Compound; Space group; Theory; Unit-cell volume [Å³]; Number of atoms in the cell; Volume per atom [Å³]
HfPdSi; Pnma; r²SCAN; 191.9; 12; 15.99